Simulation summary

hcp titanium by DFT (r2SCAN) => unit cell volume (2 atoms) 34.59 Å³
LaRu2GeP (I4mm) by PET-MAD-S 1.6 (machine-learned potential) => conventional cell volume (10 atoms) 181.6 Å³
Pt₂SrGe₂ (I4/mmm, tetragonal) by DFT (r2SCAN) => volume of the unit cell (30 atoms) 596.4 Å³
ZrZn₂N₂ (P3̄m1, trigonal) by DFT (PBEsol) => volume of the conventional unit cell (Z = 1) 61.68 Å³
Zn₃Hg₂PbSe₆ (Cm, monoclinic) by PET-MAD-S 1.6 (machine-learned potential) => unit-cell volume 642.6 Å³, number of formula units Z 2, volume per atom 26.77 Å³
Ge₂SeTe (Pm, monoclinic) by r2SCAN+rVV10 => unit cell volume 215.6 Å³, number of atoms in the cell 8, volume per atom 26.95 Å³
SnCeO₄ (P4/mmm, tetragonal) by PBEsol+D3(BJ) => volume of the conventional unit cell (6 atoms) 71.89 Å³
Mg₂Cu₃Ni (P3̄m1, trigonal) by OFR2 => volume of the unit cell (Z = 1) 80.96 Å³
PaNaRbBr₆ (P3̄1c, trigonal) by r2SCAN+rVV10 => volume of the conventional unit cell 683.3 Å³, number of atoms in the cell 18
Cu₂K₂Cl₃Br₃ (Cm, monoclinic) by PET-OMat-S (machine-learned potential) => unit cell volume 557.0 Å³, number of atoms in the cell 20
TlRhTiMg (F4̄3m, cubic) by WC => conventional cell volume (Z = 4) 268.7 Å³
TeSe2 (C2) by r2SCAN+D3(BJ) => conventional cell volume (Z = 2) 174.0 Å³, volume per atom 29.01 Å³
AuTlTe2 (I-4m2) by DFT (PBEsol) => unit cell volume (Z = 2) 228.6 Å³
Rb₃KBr₃ClF₄ (Amm2, orthorhombic) by DFT (r2SCAN) => cell volume V (Z = 2) 615.9 Å³, volume per atom 25.66 Å³
HoCoCrSi2 (Ibam) by DFT (PBE) => unit cell volume (Z = 8) 606.8 Å³
Cs2BiOF3 (Pmc21) by DFT (r2SCAN) => unit cell volume (Z = 2) 324.9 Å³
Ti₆CO₂ (P3̄1m, trigonal) by DFT (PBEsol) => unit cell volume 108.8 Å³, number of atoms in the cell 9
Al₅RhZr (P4/mmm, tetragonal) by PET-OMAD-S (machine-learned potential) => volume of the conventional unit cell (Z = 1) 116.5 Å³
PdCo₃ (P4/mmm, tetragonal) by EAM (force field) => volume of the unit cell (4 atoms) 48.89 Å³
PtIrMnV (Pmmm, orthorhombic) by r2SCAN-L (remark: doubtful) => unit-cell volume 56.13 Å³, number of atoms in the cell 4, volume per atom 14.03 Å³
In₄CdP₄Se (R3m, rhombohedral) by r2SCAN+D3(BJ)-ATM => unit cell volume (hexagonal axes, 30 atoms) 780.8 Å³
W₂Te₃Se₃ (P1̄, triclinic) by r2SCAN+rVV10 => cell volume V 376.7 Å³, number of formula units Z 2
Al₄PAs₃ (P3m1, trigonal) by GFN1-xTB (tight binding) => volume of the conventional unit cell 172.3 Å³, number of atoms in the cell 8
PdMn₃Nb₂ (P6₃/mmc, hexagonal) by hybrid DFT (HSE06) => volume of the conventional unit cell (12 atoms) 163.6 Å³